r2SCAN + spin-orbit coupling gives electrons as charge carriers in eta-TiNi₃ (remark: The undoped crystal's own electrons and holes change the coefficient by 10 μV/K or more up to 10²¹ per cm³ at 300 K, up to 10²¹ at 600 K and up to 10²¹ at 900 K, and the second set's often at heavier doping and lower temperature too. Those values, of which some even have their sign reversed, hang on the overlap, and on giving electrons and holes the same relaxation time) a peak τ-scaled power factor σS²/τ at 600 K of 0.042 ×10¹⁰ W/(m K² s).

HSE06 + spin-orbit coupling gives p-type carriers in Y₃AlO₆ [R-3, #148] a peak τ-scaled power factor σS²/τ at 300 K of 17 ×10¹⁰ W/(m K² s), a peak τ-scaled power factor σS²/τ at 600 K of 25 ×10¹⁰ W/(m K² s) and a peak τ-scaled power factor σS²/τ at 900 K of 29 ×10¹⁰ W/(m K² s).

r2SCAN + spin-orbit coupling predicts that holes in Au3AsS3 [R3c] has a peak τ-scaled power factor σS²/τ at 300 K of 5.9 ×10¹⁰ W/(m K² s), a peak τ-scaled power factor σS²/τ at 600 K of 11 ×10¹⁰ W/(m K² s) and a peak τ-scaled power factor σS²/τ at 900 K of 15 ×10¹⁰ W/(m K² s).

r2SCAN + spin-orbit coupling gives p-type carriers in ordered Sn₀.₅Ge₀.₅O₂ [I4₁md, #109] a peak τ-scaled power factor σS²/τ at 300 K of 4.9 ×10¹⁰ W/(m K² s), a peak τ-scaled power factor σS²/τ at 600 K of 14 ×10¹⁰ W/(m K² s) and a peak τ-scaled power factor σS²/τ at 900 K of 24 ×10¹⁰ W/(m K² s).

HSE06 + spin-orbit coupling predicts that p-type carriers in wurtzite-stannite Cu₂ZnGeS₄ has a peak τ-scaled power factor σS²/τ at 300 K of 7.5 ×10¹⁰ W/(m K² s), a peak τ-scaled power factor σS²/τ at 600 K of 24 ×10¹⁰ W/(m K² s) and a peak τ-scaled power factor σS²/τ at 900 K of 43 ×10¹⁰ W/(m K² s).

HSE06 + spin-orbit coupling predicts that p-type carriers in AgAlGeTe₄ [I-4, #82] has a peak τ-scaled power factor σS²/τ at 300 K of 7.0 ×10¹⁰ W/(m K² s), a peak τ-scaled power factor σS²/τ at 600 K of 23 ×10¹⁰ W/(m K² s) and a peak τ-scaled power factor σS²/τ at 900 K of 37 ×10¹⁰ W/(m K² s).

HSE06 + spin-orbit coupling predicts that holes in Ca2MoO5 [C2] has a peak τ-scaled power factor σS²/τ at 300 K of 15 ×10¹⁰ W/(m K² s), a peak τ-scaled power factor σS²/τ at 600 K of 29 ×10¹⁰ W/(m K² s) and a peak τ-scaled power factor σS²/τ at 900 K of 34 ×10¹⁰ W/(m K² s).

r2SCAN + spin-orbit coupling gives electrons as charge carriers in Ag₂SiTe₂Se [Cmc2₁, #36] (remark: The undoped crystal's own electrons and holes change the coefficient by 10 μV/K or more up to 10¹⁸ per cm³ at 900 K, and the second set's often at heavier doping and lower temperature too. Those values hang on the gap, and on giving electrons and holes the same relaxation time. r2SCAN usually makes a gap too narrow. HSE06 gives these bands a gap of 1.03 eV) a peak τ-scaled power factor σS²/τ at 300 K of 7.1 ×10¹⁰ W/(m K² s), a peak τ-scaled power factor σS²/τ at 600 K of 16 ×10¹⁰ W/(m K² s) and a peak τ-scaled power factor σS²/τ at 900 K of 22 ×10¹⁰ W/(m K² s).

r2SCAN + spin-orbit coupling predicts that electrons as charge carriers in Li₂Sb [P-62c, #190] (remark: The undoped crystal's own electrons and holes change the coefficient by 10 μV/K or more up to 10²¹ per cm³ at 300 K, up to 10²⁰ at 600 K and up to 10²⁰ at 900 K, and the second set's often at heavier doping and lower temperature too. Those values, of which some even have their sign reversed, hang on the overlap, and on giving electrons and holes the same relaxation time. r2SCAN can close a real gap. HSE06 gives these bands no gap) has a peak τ-scaled power factor σS²/τ at 300 K of 3.8 ×10¹⁰ W/(m K² s), a peak τ-scaled power factor σS²/τ at 600 K of 13 ×10¹⁰ W/(m K² s) and a peak τ-scaled power factor σS²/τ at 900 K of 30 ×10¹⁰ W/(m K² s).

HSE06 + spin-orbit coupling predicts that electrons in BaPtS2 [Cmcm] has a maximum S²σ/τ at 300 K for abs(S) ≥ 100 μV/K of 21 ×10¹⁰ W/(m K² s).

r2SCAN + spin-orbit coupling gives electrons as charge carriers in CsCa(N₃)₃·H₂O [P-1, #2] a peak τ-scaled power factor σS²/τ at 300 K of 8.5 ×10¹⁰ W/(m K² s), a peak τ-scaled power factor σS²/τ at 600 K of 12 ×10¹⁰ W/(m K² s) and a peak τ-scaled power factor σS²/τ at 900 K of 13 ×10¹⁰ W/(m K² s).

r2SCAN + spin-orbit coupling gives p-type carriers in Ni2In-type SrF₂ [P6₃/mmc, #194] a peak τ-scaled power factor σS²/τ at 300 K of 17 ×10¹⁰ W/(m K² s), a peak τ-scaled power factor σS²/τ at 600 K of 37 ×10¹⁰ W/(m K² s) and a peak τ-scaled power factor σS²/τ at 900 K of 45 ×10¹⁰ W/(m K² s).

r2SCAN + spin-orbit coupling predicts that holes in SrHfO3 [Cmcm] has a peak τ-scaled power factor σS²/τ at 300 K of 22 ×10¹⁰ W/(m K² s), a peak τ-scaled power factor σS²/τ at 600 K of 44 ×10¹⁰ W/(m K² s) and a peak τ-scaled power factor σS²/τ at 900 K of 53 ×10¹⁰ W/(m K² s).

r2SCAN + spin-orbit coupling predicts that electrons in YCuOSe [P4/nmm] has a maximum S²σ/τ at 300 K for abs(S) ≥ 100 μV/K of 2.2 ×10¹⁰ W/(m K² s) and a maximum S²σ/τ at 600 K for abs(S) ≥ 100 μV/K of 6.0 ×10¹⁰ W/(m K² s).

r2SCAN + spin-orbit coupling predicts that electrons as charge carriers in NbVO₅ [P4/nmm, #129] has a peak τ-scaled power factor σS²/τ at 300 K of 12 ×10¹⁰ W/(m K² s), a peak τ-scaled power factor σS²/τ at 600 K of 27 ×10¹⁰ W/(m K² s) and a peak τ-scaled power factor σS²/τ at 900 K of 40 ×10¹⁰ W/(m K² s).

HSE06 + spin-orbit coupling gives electrons in RbPO2F2 [Pnma] a peak τ-scaled power factor σS²/τ at 300 K of 3.1 ×10¹⁰ W/(m K² s), a peak τ-scaled power factor σS²/τ at 600 K of 8.5 ×10¹⁰ W/(m K² s) and a peak τ-scaled power factor σS²/τ at 900 K of 15 ×10¹⁰ W/(m K² s).

r2SCAN + spin-orbit coupling gives p-type carriers in Ba₃YB₉O₁₈ [P6₃/m, #176] (remark: The holes are so heavy that they may hop rather than move in bands, which the calculation assumes) a peak τ-scaled power factor σS²/τ at 300 K of 7.1 ×10¹⁰ W/(m K² s), a peak τ-scaled power factor σS²/τ at 600 K of 8.3 ×10¹⁰ W/(m K² s) and a peak τ-scaled power factor σS²/τ at 900 K of 8.7 ×10¹⁰ W/(m K² s).

HSE06 + spin-orbit coupling predicts that p-type carriers in Mg₆Bi₂AsN [Fm-3m, #225] has a peak τ-scaled power factor σS²/τ at 300 K of 12 ×10¹⁰ W/(m K² s), a peak τ-scaled power factor σS²/τ at 600 K of 32 ×10¹⁰ W/(m K² s) and a peak τ-scaled power factor σS²/τ at 900 K of 49 ×10¹⁰ W/(m K² s).

HSE06 + spin-orbit coupling predicts that electrons as charge carriers in MgAl₂GeN₄ [I-42m, #121] has a maximum S²σ/τ at 300 K for abs(S) ≥ 100 μV/K of 9.4 ×10¹⁰ W/(m K² s).

HSE06 + spin-orbit coupling predicts that p-type carriers in AlSb [P4₂/mnm, #136] has a maximum S²σ/τ at 300 K for abs(S) ≥ 100 μV/K of 3.6 ×10¹⁰ W/(m K² s) and a maximum S²σ/τ at 900 K for abs(S) ≥ 100 μV/K of 27 ×10¹⁰ W/(m K² s).

HSE06 + spin-orbit coupling predicts that holes in SrGa2O(BO3)2 [R32] (remark: The holes are so heavy that they may hop rather than move in bands, which the calculation assumes) has a peak τ-scaled power factor σS²/τ at 300 K of 5.4 ×10¹⁰ W/(m K² s), a peak τ-scaled power factor σS²/τ at 600 K of 3.8 ×10¹⁰ W/(m K² s) and a peak τ-scaled power factor σS²/τ at 900 K of 2.8 ×10¹⁰ W/(m K² s).

r2SCAN + spin-orbit coupling gives electrons as charge carriers in Na₂(NH₃)₂B₁₂H₁₂ [P-3m1, #164] a peak τ-scaled power factor σS²/τ at 300 K of 2.9 ×10¹⁰ W/(m K² s), a peak τ-scaled power factor σS²/τ at 600 K of 7.9 ×10¹⁰ W/(m K² s) and a peak τ-scaled power factor σS²/τ at 900 K of 14 ×10¹⁰ W/(m K² s).

r2SCAN + spin-orbit coupling gives electrons in As2O5 [P41212] a peak τ-scaled power factor σS²/τ at 300 K of 2.6 ×10¹⁰ W/(m K² s), a peak τ-scaled power factor σS²/τ at 600 K of 7.1 ×10¹⁰ W/(m K² s) and a peak τ-scaled power factor σS²/τ at 900 K of 13 ×10¹⁰ W/(m K² s).

r2SCAN + spin-orbit coupling predicts that electrons in Cu2MgSiSe4 [Pmn21] has a maximum S²σ/τ at 300 K for abs(S) ≥ 100 μV/K of 1.6 ×10¹⁰ W/(m K² s) and a maximum S²σ/τ at 600 K for abs(S) ≥ 100 μV/K of 5.4 ×10¹⁰ W/(m K² s).

HSE06 + spin-orbit coupling gives electrons as charge carriers in Ba₂MgSbAs [Cmc2₁, #36] a peak τ-scaled power factor σS²/τ at 300 K of 5.0 ×10¹⁰ W/(m K² s), a peak τ-scaled power factor σS²/τ at 600 K of 15 ×10¹⁰ W/(m K² s) and a peak τ-scaled power factor σS²/τ at 900 K of 27 ×10¹⁰ W/(m K² s).

HSE06 + spin-orbit coupling gives p-type carriers in InGa₂Sb₃ [Cc, #9] a maximum S²σ/τ at 900 K for abs(S) ≥ 100 μV/K of 24 ×10¹⁰ W/(m K² s).

r2SCAN + spin-orbit coupling gives p-type carriers in high-temperature monoclinic BiPO₄ a peak τ-scaled power factor σS²/τ at 300 K of 14 ×10¹⁰ W/(m K² s), a peak τ-scaled power factor σS²/τ at 600 K of 41 ×10¹⁰ W/(m K² s) and a peak τ-scaled power factor σS²/τ at 900 K of 61 ×10¹⁰ W/(m K² s).

HSE06 + spin-orbit coupling gives electrons as charge carriers in BaBi₆O₄(PO₄)₄ [P-1, #2] a peak τ-scaled power factor σS²/τ at 300 K of 10 ×10¹⁰ W/(m K² s), a peak τ-scaled power factor σS²/τ at 600 K of 11 ×10¹⁰ W/(m K² s) and a peak τ-scaled power factor σS²/τ at 900 K of 11 ×10¹⁰ W/(m K² s).

r2SCAN + spin-orbit coupling gives electrons as charge carriers in monoclinic Ag₂CO₃ (remark: The undoped crystal's own electrons and holes change the coefficient by 10 μV/K or more up to 10¹⁹ per cm³ at 900 K, and the second set's often at heavier doping and lower temperature too. Those values hang on the gap, and on giving electrons and holes the same relaxation time. r2SCAN usually makes a gap too narrow. HSE06 gives these bands a gap of 1.87 eV) a peak τ-scaled power factor σS²/τ at 600 K of 13 ×10¹⁰ W/(m K² s) and a peak τ-scaled power factor σS²/τ at 900 K of 24 ×10¹⁰ W/(m K² s).

r2SCAN + spin-orbit coupling predicts that p-type carriers in ZrCu₂P₂ [P-3m1, #164] (remark: The undoped crystal's own electrons and holes change the coefficient by 10 μV/K or more up to 10²¹ per cm³ at 300 K, up to 10²¹ at 600 K and up to 10²¹ at 900 K, and the second set's often at heavier doping and lower temperature too. Those values, of which some even have their sign reversed, hang on the overlap, and on giving electrons and holes the same relaxation time. r2SCAN can close a real gap. HSE06 gives these bands no gap) has a peak τ-scaled power factor σS²/τ at 300 K of 0.11 ×10¹⁰ W/(m K² s), a peak τ-scaled power factor σS²/τ at 600 K of 0.57 ×10¹⁰ W/(m K² s) and a peak τ-scaled power factor σS²/τ at 900 K of 1.8 ×10¹⁰ W/(m K² s).

HSE06 + spin-orbit coupling gives p-type carriers in AgMgF₃ [R-3c, #167] (remark: The holes are so heavy that they may hop rather than move in bands, which the calculation assumes) a peak τ-scaled power factor σS²/τ at 300 K of 25 ×10¹⁰ W/(m K² s), a peak τ-scaled power factor σS²/τ at 600 K of 26 ×10¹⁰ W/(m K² s) and a peak τ-scaled power factor σS²/τ at 900 K of 24 ×10¹⁰ W/(m K² s).

r2SCAN + spin-orbit coupling gives holes in NbIrSi [Pnma] (remark: The undoped crystal's own electrons and holes change the coefficient by 10 μV/K or more up to 10²¹ per cm³ at 300 K, up to 10²¹ at 600 K and up to 10²¹ at 900 K, and the second set's often at heavier doping and lower temperature too. Those values, of which some even have their sign reversed, hang on the overlap, and on giving electrons and holes the same relaxation time. HSE06 gives these bands no gap) a peak τ-scaled power factor σS²/τ at 600 K of 0.0070 ×10¹⁰ W/(m K² s) and a peak τ-scaled power factor σS²/τ at 900 K of 0.10 ×10¹⁰ W/(m K² s).